DFT results

SnClF (space group Pnma) by r2SCAN+rVV10 => Debye velocity v_D 1.76 km/s, highest acoustic velocity v_max over all propagation directions 3.94 km/s, speed of the slowest acoustic mode in its slowest direction 1.05 km/s, polycrystalline specific acoustic impedance ρv_L 12.6 MRayl, minimum lattice thermal conductivity at 300 K (Cahill model) 0.43 W/(m K)